Calculated properties

Compound, Symmetry, Functional, Result
TiMnPt₂, P4/mmm, r2SCAN, volume of the unit cell (Z = 1) 60.32 Å³
Ga₂AlAs₃, I4̄m2, r2SCAN, volume of the unit cell (12 atoms) 273.5 Å³
FrCl, Pm3̄m, r2SCAN+rVV10, volume of the unit cell 72.64 Å³; number of atoms in the cell 2; volume per atom 36.32 Å³
SrCr₂O₅, P2₁/m, CHGNet 0.3.0 (machine-learned potential), volume of the unit cell 224.6 Å³; number of atoms in the cell 16
CsYCdSe₃, Cmcm, B3LYP, volume of the unit cell 825.1 Å³; number of formula units Z 4
MgBe₄Se₅, I4̄, r2SCAN+rVV10, volume of the unit cell 372.8 Å³; number of atoms in the cell 20; volume per atom 18.64 Å³
YAg₂Al₂, P4/nmm, PET-OMAD-S (machine-learned potential), volume of the unit cell (10 atoms) 192.9 Å³
ScInCO, R-3m, HSE06, "volume of the unit cell (hexagonal axes, 24 atoms) 331.9 Å³; volume per atom 13.83 Å³"
Sc₄ZrAg₅, P4/mmm, PET-OMat-S (machine-learned potential), volume of the unit cell (Z = 1) 203.2 Å³
NiAgAl2, Fm-3m, PET-OMat-S (machine-learned potential), volume of the unit cell (Z = 4) 225.9 Å³
ScNHI, Cmcm, r2SCAN+rVV10, volume of the unit cell (Z = 4) 316.0 Å³
InAl₃PAs₃, Pm, GFN1-xTB (tight binding), volume of the unit cell 180.6 Å³; number of formula units Z 1; volume per atom 22.58 Å³
LaMo₂Si₂C, P4/mmm, LDA, volume of the unit cell (6 atoms) 94.34 Å³
Li5Br4F, R-3m, r2SCAN, volume of the unit cell (hexagonal axes) 539.0 Å³; number of atoms in the cell 30
CeAg₃Bi₂, P3̄m1, rMS-RPBEl, volume of the unit cell (6 atoms) 146.6 Å³; volume per atom 24.43 Å³
ZrNbNO₃, P2₁, PBEsol, volume of the unit cell (Z = 2) 133.9 Å³